Computed values

CaAu$_5$ (F-43m) by r2SCAN meta-GGA → ρ$_{ph}$(300 K) along the best-conducting direction (r2SCAN) 31.14 μΩ-cm, maximum-to-minimum directional resistivity ratio from the r²SCAN functional 1.00, electrical resistivity due to phonon scattering at 77 K, calculated with Ziman's formula and the r2SCAN functional 7.45 μΩ-cm, phonon-limited (1/ρ)(dρ/dT) at T = 300 K from r2SCAN 0.337 % per K, τ$_{Drude}$ (300 K, r2SCAN) 7.7 fs, unscreened plasma frequency ω$_p$ from the r²SCAN functional 4.53 eV